r2SCAN+rVV10 with HSE06 band edges gives Ho_{Cd} in ordered CdTe0.25Se0.75 (space group R3m, #160) (3a site (0, 0, 0.49), most favorable growth conditions for the defect) an E_f(q = +1, E_F = E_VBM) of 0.17 eV and an E_f(q = 0, E_F = E_VBM) of 1.07 eV.